Simulation summary

r²SCAN predicts that Y5Ga4 (C2/m) has a plasma frequency ω_p of 2.14 eV, an rms electron group velocity at E_F of 3.03 ×10⁵ m/s, a product of resistivity and mean free path of 34.8 ×10⁻¹⁶ Ω m², a lowest plasma frequency ω_p of 2.02 eV, a Drude plasma energy (maximum over directions) of 2.23 eV and a figure of merit ρλ along the optimal transport axis of 31.7 ×10⁻¹⁶ Ω m².

r²SCAN predicts that NiIrCuGa (Pmmm, No. 47) has a plasma frequency ω_p of 5.29 eV, an rms electron group velocity at E_F of 4.45 ×10⁵ m/s, a product of resistivity and mean free path of 8.87 ×10⁻¹⁶ Ω m², a lowest plasma frequency ω_p of 5.09 eV, a Drude plasma energy (maximum over directions) of 5.59 eV and a figure of merit ρλ along the optimal transport axis of 8.05 ×10⁻¹⁶ Ω m².